Computed values

Pb7SnTe8 in Fm-3m, electron carriers by HSE06 with spin–orbit coupling -> peak relaxation-time-normalized power factor at 300 K with S at least 100 μV K⁻¹ in absolute value 4.0 ×10¹⁰ W/(m K² s), peak relaxation-time-normalized power factor at 600 K with S at least 100 μV K⁻¹ in absolute value 13 ×10¹⁰ W/(m K² s), peak relaxation-time-normalized power factor at 900 K with S at least 100 μV K⁻¹ in absolute value 48 ×10¹⁰ W/(m K² s)
Sr6Bi3IBr2 in C2/m by r2SCAN+D3(BJ) -> computed Eg (direct) 1.163 eV
cubic ScPd3(100)/SiC(110) (F-43m) stack by r2SCAN+rVV10 (remark: this method failed a lab check: work of separation) -> work of separation 3.09 J/m^2
Bi5CuS8 in C2 by r²SCAN -> mean Bader basin volume V_Bader of Bi 23.2 Å³, mean Bader basin volume V_Bader of Cu 13.7 Å³, mean Bader basin volume V_Bader of S 27.1 Å³
CsCl-type IrAl, Ni replacing Ir, 1-in-16 replacement by HSE06 (remark: doubtful) -> density of states within about 0.4 eV of the Fermi energy 0.200 states/eV per atom
Na3Tl2InI6 in C2/m by r2SCAN+rVV10 -> Tl 6s PDOS per atom integrated over occupied states 2.0, barycentre of the filled part of the Tl 6s band referenced to the valence band edge Ev -4.52 eV, Tl 6p PDOS per atom integrated over occupied states 0.9, In 5s PDOS per atom integrated over occupied states 2.0, barycentre of the filled part of the In 5s band referenced to the valence band edge Ev -2.82 eV, In 5p PDOS per atom integrated over occupied states 1.0
RbNp(SO4)2 in P21/c by r2SCAN+U -> distance to the convex hull 0.0 meV per atom, ρ 4.93 g/cm^3
triclinic Mg2B2O5, Cl replacing O, atomic position 2i: 0.27, 0.72, 0.51 by DD-RSH-CAM -> ε(+1/−1) − Ev 6.58 eV, Ec − ε(+1/−1) 3.13 eV
CsTmSiS4 in P212121 by HSE06 (remark: 4f levels left out) -> computed smallest valence-to-conduction band separation at the same k-point 4.07 eV, computed band gap in the presence of spin-orbit coupling 4.01 eV
Si→Bi substitution at the NiSi(100)/Si(111) junction interface, areal density 1.3 × 10¹⁴ cm⁻² by r²SCAN (remark: the contact is strongly strained; the reference site may not be converged; an idealized interface; this method failed its lab check) -> ΔE_seg (bulk Si → interface) -0.76 eV, bulk-to-interface segregation energy ΔE_seg (NiSi bulk reference) -1.52 eV, impurity energy in bulk NiSi relative to bulk silicon 0.76 eV
Fr2NaAcCl6 in Fm-3m by HSE06 -> computed E_gap 6.3 eV
Y3SbO3 in C2/m by r2SCAN shifted to the HSE06 gap -> computed E_onset − Eg 0.70 eV, direct absorption onset at α = 10 μm⁻¹ 1.82 eV, α at 589 nm (direct transitions only) 13 per μm, ideal PCE at 0.5 μm absorber thickness (direct transitions only) 15.0 %
ordered Mg0.5Zn0.5S in P-4m2, S interstitial, defect formation energy minimized over growth conditions by r2SCAN with HSE06 band edges -> defect formation energy at mid-gap 1.35 eV
LiCu2SbS4 in I-42m, at a temperature of 300 K by r²SCAN -> lattice contribution to the thermal conductivity 4.7 W/(m K), isotopically pure lattice thermal conductivity 4.8 W/(m K), lattice thermal conductivity κL for 100 nm grains 2.2 W/(m K), phononic thermal diffusivity 2.6 mm²/s, CV 1.86 MJ/(m³ K), Cv-weighted anharmonic phonon linewidth as % of frequency 3.6
Y4Te2SeS4 in C2/m by r2SCAN with spin–orbit coupling -> Seebeck coefficient S of the undoped material at 900 K -780 μV/K
YPdGe3 in P2/m by r²SCAN -> ε2 at 3 eV excluding the intraband (Drude) term 16, ε2 at 5 eV excluding the intraband (Drude) term 8.5
SiH4 in I-43m by rVV10 -> conduction-band effective mass 0.88 m_0
Yb2RuB6 in Pbam by r²SCAN -> density of electronic states at εF 0.77 per eV per atom
Ag2CuSnSe4 in I-4, (110)-oriented surface, a half-occupied layer of Se termination above AgCuSe2 by r2SCAN+rVV10 -> E_vac − EF 5.5 eV
CaNiVO(PO4)2 in Pnma by r2SCAN+U -> first-order pressure coefficient of the electronic gap 1.9 meV/GPa, computed band gap volume deformation potential -0.16 eV, computed derivative of the smallest direct gap with respect to ln V -0.27 eV, volume scaling exponent of the magnetic moment 0.05, bulk modulus (K) 85.9 GPa
amorphous SiO2/HfW interface by r²SCAN (remark: a learned potential made the glass) -> eWF 3.892 eV, metal work function after separation from the dielectric 3.423 eV
DyCuSb2 in P4/nmm by r²SCAN (remark: 4f levels left out) -> computed band gap in the presence of spin-orbit coupling 0.00 eV
BeIn2GeN4 in Pmn21, (110)-oriented surface by r2SCAN+rVV10 -> surface ionisation energy 5.5 eV
Ba4AsSe3 in Pm-3m by r2SCAN+rVV10 -> computed band gap of the insulating spin channel 1.83 eV